Simulation summary

Crystal; Symmetry; Theory; Occupied Sb 5p band centre relative to E_F [eV]; Occupation n_5s per Te atom; Occupied Te 5s band centre relative to E_F [eV]; Occupation n_5p per Te atom; Occupied Te 5p band centre relative to E_F [eV]
GST-415; Immm; r²SCAN+rVV10; -3.93; 1.8; -11.94; 4.1; -3.63